DFT results

Formula; Space group; System; Method; Result
zinc palladium platinum oxide (ZnPdPt2O6); Cmmm, #65; -; r²SCAN; "per-atom electron population of the occupied O(2p) states 4.9; centroid of the occupied O 2p PDOS (E_VBM = 0) -4.84 eV"
bismuth tin telluride (Bi4SnTe7); P-3m1, #164; electrons; HSE06 + SOC; thermopower S with 1e+20 carriers/cm³ at 900 K -96 μV/K
yttrium tungsten nitride (YWN3); Pm, #6; -; r²SCAN; "W–N nearest-neighbor distance 1.78 angstrom; Y–N nearest-neighbor distance 2.27 angstrom"
Fe2MnSn; I4mm; -; r²SCAN; density of states at the Fermi level with spin-orbit coupling 0.53 per eV per atom